Within HSE06 + SOC, Al0.3125Ga0.6875As/Ge on GaAs(110) (remark: this method failed a lab check: barrier for electrons) is found to have a conduction band offset E_c(Ge) − E_c(Al0.3125Ga0.6875As) of -0.217 eV.
Within r²SCAN+rVV10, triclinic C16H15NO3 (space group No. 2) is found to have an E_above_hull of 255 meV/atom, a cohesive energy (E_coh) of 5.02 eV/atom and a crystallographic density D_x of 1.54 g/cm^3.
Within HSE06+D3, an atomically thin sheet of rhombohedral GaTe (space group No. 166) (1-layer slab) is found to have a cleavage energy of 0.18 J m⁻².
Within DFT (r2SCAN), monoclinic RuAg3F6 (space group No. 14) is found to have a valence-band effective DOS at room temperature of 1.3e+21 cm^-3, an energy separation to the next valence band of the same spin of 0.00 eV and an absolute VBM↑–VBM↓ separation of 0.34 eV.
SrMgAg2Si2 (space group P-3m1) was studied in hybrid DFT (HSE06), where its density of electronic states g(E) within roughly 0.2 eV on either side of the Fermi level equals 0.351 states/eV per atom, its Hill shear modulus equals 34.04 GPa, its VRH-averaged elastic modulus E equals 86.70 GPa, its elastic modulus C11 equals 140.6 GPa, its elastic modulus C12 equals 49.05 GPa and its elastic modulus C13 equals 32.25 GPa.
Within DFT (r2SCAN), orthorhombic Ga2ZnPt2NiZr3 (space group No. 38) is found to have a ρλ product along the least favorable axis of 85.5 ×10⁻¹⁶ Ω m².
Within DFT (r2SCAN), monoclinic Zn2BaK2O4 (space group No. 12) is found to have a conduction-band density-of-states effective mass of 0.44 m₀, an effective density of states in the conduction band at room temperature of 7.3e+18 cm^-3, an energy distance from the lowest conduction band to the next of 2.37 eV, a hole effective mass of 3.7 m₀, a density of states effective mass of holes of 6.8 m₀ and a valence-band effective DOS at room temperature of 4.5e+20 cm^-3.
Within r²SCAN+U+rVV10, triclinic NiHg2K2Br8 (space group No. 2) is found to have a T_MFA of 21 K and a Weiss constant θ of -21 K.